Computed values

Task: estimate the r2SCAN+rVV10 result for glassy silicon-carbon-nitrogen-oxygen (65 at.% Si, 8 at.% C, 18 at.% N and 9 at.% O, mass density 2.671 g cm⁻³) (remark: a learned potential made the glass).
Answer: E-modulus 159.510 GPa, mean bond distance 2.031 Å, energy of formation ΔEf -0.500 eV/atom and mean normal stress (positive in compression) -0.522 GPa